DFT results

ordered Ga₀.₅In₀.₅As₀.₅Sb₀.₅ in R3m, rhombohedral; PBE; unit cell volume (hexagonal axes): 361.2 Å³; number of atoms in the cell: 12
Sn₂Sb₂O₇ in C2/m, monoclinic; r2SCAN; volume of the unit cell: 298.6 Å³; number of atoms in the cell: 22; volume per atom: 13.57 Å³